r2SCAN run on IrInGa (space group Pnma, no. 62) finished: mean interband ε2 from 800 to 2500 nm = 22
r2SCAN run on Sc2NiAs2 (space group P63/mmc, no. 194) finished: mean interband ε2 from 800 to 2500 nm = 22